SnFeMnTa [No. 216] by r²SCAN => cell volume (16 atoms) 226.2 Å³, volume per atom 14.13 Å³